usovite-type Fe<sub>2</sub>MnCaBa<sub>2</sub>F<sub>14</sub> by HSE06 => theoretical E<sub>g</sub> 2.72 eV